Q: What does DFT (r2SCAN) give for rhombohedral Bi₂S₃ (#167)?
A: The volume of the conventional unit cell (hexagonal axes, Z = 6) is 834.6 Å³.

Task: estimate the DFT (PBEsol) result for CaInSn2 (P4/mmm).
Answer: volume of the conventional unit cell (Z = 1) 101.9 Å³

Q: What does DFT-LDA give for monoclinic C₅H₅Cl₃GaN (#14)?
A: The volume of the conventional unit cell is 780.0 Å³, the number of formula units Z is 4 and the volume per atom is 13.00 Å³.

Q: What does DFT (r2SCAN) give for rhombohedral Br₂Pd (#148)?
A: The volume of the conventional unit cell (hexagonal axes) is 1531 Å³ and the number of formula units Z is 18.

Task: estimate the DFT (PBE) result for hexagonal HfN₂W (#174).
Answer: volume of the conventional unit cell 140.0 Å³ and number of atoms in the cell 12

Task: estimate the hybrid DFT (HSE06) result for monoclinic Cs₃Cu₂P₂Rb (#6).
Answer: volume of the conventional unit cell (8 atoms) 261.6 Å³

Task: estimate the DFT (PBEsol) result for monoclinic Ca₂GeMg₂Si (#11).
Answer: volume of the conventional unit cell 270.1 Å³ and number of formula units Z 2

Task: estimate the rev-vdW-DF2 result for cubic NbNi₃ (#223).
Answer: volume of the conventional unit cell 99.27 Å³, number of atoms in the cell 8 and volume per atom 12.41 Å³

Q: What does Stillinger-Weber (force field) give for rhombohedral Cd₂S₅Zn₃ (#160)?
A: The volume of the conventional unit cell (hexagonal axes) is 650.1 Å³, the number of atoms in the cell is 30 and the volume per atom is 21.67 Å³.

Q: What does DFT (r2SCAN) give for monoclinic AgAuSn₃ (#5)?
A: The volume of the conventional unit cell is 476.1 Å³ and the number of formula units Z is 4.

Task: estimate the DFT-LDA result for rhombohedral LaNiPdZn (#160).
Answer: volume of the conventional unit cell (hexagonal axes, 12 atoms) 217.7 Å³

Q: What does DFT (r2SCAN) give for monoclinic K₂O₅Ti₂ (#12)?
A: The volume of the conventional unit cell is 280.4 Å³ and the number of formula units Z is 2.